BaLa2Si2O8 (space group R-3) was studied in DFT (r2SCAN), where its magnetic moment per formula unit equals 0.00 μB.
Ba7Sr8 (space group P4_2/mnm) was studied in DFT (r2SCAN), where its magnetic moment per formula unit equals 0.00 μB.
Within DFT (PBEsol), Mn2IrCo2NiGa2 (space group P-4m2) is found to have a magnetic moment per formula unit of 8.91 μB.
Tm2S3 (space group Pnma) was studied in DFT (r2SCAN) (remark: 4f moments left out), where its magnetic moment per formula unit equals 0.00 μB.
AlSi2As (space group R3m) was studied in DFT (r2SCAN), where its magnetic moment per formula unit equals 0.00 μB.
Within r2SCAN+rVV10, CsBr4Cl (space group Pnma) is found to have a magnetic moment per formula unit of 0.00 μB.
KNaPtO2 (space group P2_1/m) was studied in DFT (r2SCAN), where its magnetic moment per formula unit equals 0.00 μB.
V5W4Pd (space group P4/mmm) was studied in DFT (r2SCAN), where its magnetic moment per formula unit equals 1.56 μB.
Within r2SCAN+rVV10, MgZn2Se3 (space group Cmc21) is found to have a magnetic moment per formula unit of 0.00 μB.
Within DFT (r2SCAN), Cs2O2 (space group Cmce) is found to have a magnetic moment per formula unit of 0.00 μB.
Ta5O11 (space group P-4m2) was studied in r2SCAN+rVV10, where its magnetic moment per formula unit equals 0.00 μB.
CsErS2 (space group R-3m) was studied in PBEsol+SOC (remark: other calculations of this phase find no net moment), where its magnetic moment per formula unit equals 2.83 μB.
Within AM05, CrFeNi2 (space group Pmmm) is found to have a magnetic moment per formula unit of 0.00 μB.
YPtAl (space group P-62m) was studied in DFT (r2SCAN), where its magnetic moment per formula unit equals 0.00 μB.
Within r2SCAN+rVV10, NbPt5Si (space group P4/mmm) is found to have a magnetic moment per formula unit of 0.00 μB.
HfNbC2 (space group R-3m) was studied in DFT (r2SCAN), where its magnetic moment per formula unit equals 0.00 μB.